Crystal; Symmetry; Method; Result
MgHf3P4; #221; SCAN; unit-cell volume (Z = 1) 142.4 Å³
Hg3CdS4; #38; SOGGA11; "unit-cell volume (16 atoms) 456.7 Å³; volume per atom 28.55 Å³"
TiNbO4; #119; MACE-MPA-0 (machine-learned potential); unit-cell volume (Z = 2) 150.1 Å³
LiMnTiBr6; P312; r²SCAN+U+rVV10; "unit-cell volume 232.7 Å³; number of atoms in the cell 9"
Ta2SbO7; #1; r²SCAN+rVV10; "unit-cell volume (40 atoms) 489.2 Å³; volume per atom 12.23 Å³"
Pd2AlSn3; Pn-3m; DFT-PBEsol; "unit-cell volume 251.2 Å³; number of atoms in the cell 12"
V3W3RhGa; #146; DFT-r2SCAN; "unit-cell volume (hexagonal axes) 346.6 Å³; number of atoms in the cell 24"
H2InFeSe4; #6; DFT-PBEsol; "unit-cell volume 154.2 Å³; number of formula units Z 1"
Sc2Ni6C; #225; DFT-r2SCAN; "unit-cell volume (36 atoms) 420.5 Å³; volume per atom 11.68 Å³"
TiWMoCo5; Amm2; PET-OMat-S (machine-learned potential); "unit-cell volume 197.1 Å³; number of formula units Z 2"
Lu2OSeF2; R-3m; DFT-PBEsol; "unit-cell volume (hexagonal axes) 522.1 Å³; number of formula units Z 6"
AlH3; Immm; DFT (LDA); "unit-cell volume 67.48 Å³; number of formula units Z 2"
GeSi2C2Sn; #119; PET-OMat-S (machine-learned potential); "unit-cell volume 188.1 Å³; number of formula units Z 2"
Nb2Mn3Co; P63/mmc; DFT-r2SCAN; "unit-cell volume 168.0 Å³; number of atoms in the cell 12"
BaCd2PSb; P3m1; DFT (LDA); "unit-cell volume 134.2 Å³; number of atoms in the cell 5"
CaLa2Ga3; P4/mmm; DFT-r2SCAN; unit-cell volume (Z = 1) 156.0 Å³
Ca2CoSn8; #123; DFT-r2SCAN; "unit-cell volume (Z = 1) 269.6 Å³; volume per atom 24.51 Å³"
C14 Laves phase TiCr2; -; DFT-r2SCAN; "unit-cell volume 159.0 Å³; number of atoms in the cell 12"
Fe5CoMn6; Immm; PET-OMat-S (machine-learned potential); unit-cell volume (Z = 2) 264.6 Å³
XeCl2; I4/mmm; r²SCAN+D4; "unit-cell volume (6 atoms) 264.0 Å³; volume per atom 44.00 Å³"
Rb2BaCl4; I-42d; r²SCAN0; "unit-cell volume (28 atoms) 874.4 Å³; volume per atom 31.23 Å³"
Cs8AgAuBr6; Immm; DFT-HSE06; "unit-cell volume (Z = 2) 1633 Å³; volume per atom 51.03 Å³"
Rb3Er(PO4)2; P-3m1; DFT-r2SCAN; "unit-cell volume 224.7 Å³; number of atoms in the cell 14; volume per atom 16.05 Å³"
Au3Ag2In; P-6m2; DFT-r2SCAN; unit-cell volume (6 atoms) 110.1 Å³
4H-Ge; P63/mmc; GFN1-xTB (tight binding); unit-cell volume (8 atoms) 195.0 Å³
Sc4V23PtGe24; #5; DFT-r2SCAN; "unit-cell volume 1576 Å³; number of formula units Z 2"
AgAl3(BO3)4; #155; DFT-r2SCAN; "unit-cell volume (hexagonal axes) 535.8 Å³; number of formula units Z 3"
Pb2GeSi; Pmm2; DFT (LDA); "unit-cell volume (4 atoms) 117.1 Å³; volume per atom 29.29 Å³"
CaIrO4; #15; MACE-MPA-0 (machine-learned potential); "unit-cell volume 343.8 Å³; number of atoms in the cell 24; volume per atom 14.32 Å³"
LiTi16C8As7; #187; DFT-r2SCAN; "unit-cell volume (Z = 1) 425.3 Å³; volume per atom 13.29 Å³"
TlLi2BiCl6; #148; SevenNet-0 (machine-learned potential); unit-cell volume (hexagonal axes, Z = 3) 895.3 Å³
ZrNb2Si2; P4/mbm; DFT-r2SCAN; "unit-cell volume 166.7 Å³; number of formula units Z 2; volume per atom 16.67 Å³"